formula & symmetry & functional & result \\
\hline
KBaSrYTi$_{4}$O$_{12}$ & Imm2 & HSE06 & conventional cell volume 508.0 Å³; number of atoms in the cell 40 \\
Ir$_{2}$Co$_{4}$Pt & C2 & PET-OMat-S (machine-learned potential) & conventional cell volume (Z = 2) 176.0 Å³; volume per atom 12.57 Å³ \\
Nb$_{6}$FeSb$_{2}$ & P$\bar{6}$2m & PET-OMat-S (machine-learned potential) & conventional cell volume 166.3 Å³; number of formula units Z 1 \\
Au$_{2}$HgGeTe$_{4}$ & I$\bar{4}$2m & mBEEF & conventional cell volume 492.7 Å³; number of atoms in the cell 16 \\